Simulation summary

r2SCAN meta-GGA run on Rh4Sn3Sb (Pm) finished: bulk elastic modulus = 137 GPa
r2SCAN meta-GGA run on Y3InO (Pm-3m, no. 221) finished: bulk elastic modulus = 87 GPa